| compound | space group | case | functional | remark | result |
|---|---|---|---|---|---|
| cubic platinum diarsenide (100)/cubic strontium titanate (100) stack | - | - | r²SCAN+rVV10 | - | separation work 0.703 J/m²; shortest interatomic distance across the interface 1.81 angstrom; interfacial dipole 1.02 eV |
| Zn₂OS | No. 122 | electron transport | HSE06 + spin-orbit coupling | - | Seebeck coefficient S at room temperature and doping concentration 1e+18 cm⁻³ -293 μV/K; Seebeck coefficient S at room temperature and doping concentration 1e+19 cm⁻³ -120 μV/K; Seebeck coefficient S at room temperature and doping concentration 1e+20 cm⁻³ -31 μV/K |
| CsRbAgP | P21/m | - | MACE-MPA-0 (machine-learned potential) | - | Voigt–Reuss–Hill shear modulus 7.64 GPa; Hill-averaged Young's modulus 20.32 GPa; Poisson's ratio (Voigt–Reuss–Hill average) 0.330; polycrystalline longitudinal sound velocity 2.611 km/s; polycrystalline transverse sound velocity 1.315 km/s; Debye temperature ΘD from the average sound velocity 136.1 K |
| TiIrPdGa | No. 119 | - | r2SCAN meta-GGA | - | DOS(EF) (with SOC) 0.15 per eV per atom |
| AcZn₂PN₄ | No. 121 | - | r²SCAN shifted to the HSE06 gap | - | RI (long-wavelength limit) 2.36; high-frequency relative permittivity 5.57; RI at 589 nm 2.44; birefringence in the long-wavelength limit 0.091; birefringence at 589 nm 0.096; Abbe number 24 |
| Fe₅Ir₂Ga | No. 123 | - | r2SCAN meta-GGA | - | magnetization M 1.99 μB per atom |
| BiMgFe₂O₆ | No. 146 | - | HSE06 hybrid DFT | - | computed Eg^dir 1.46 eV |
| CaZn₂Sb₂ | No. 164 | electron transport | r²SCAN + spin-orbit coupling | The undoped crystal's own electrons and holes change the coefficient by 10 μV/K or more up to 10¹⁹ per cm³ at 300 K, up to 10¹⁹ at 600 K and up to 10²⁰ at 900 K, and the second set's often at heavier doping and lower temperature too. Those values hang on the overlap, and on giving electrons and holes the same relaxation time. r2SCAN can close a real gap. HSE06 gives these bands a gap of 0.27 eV | maximum power factor divided by relaxation time at room temperature 12 ×10¹⁰ W/(m K² s); maximum power factor divided by relaxation time at 600 K 37 ×10¹⁰ W/(m K² s); maximum power factor divided by relaxation time at 900 K 68 ×10¹⁰ W/(m K² s) |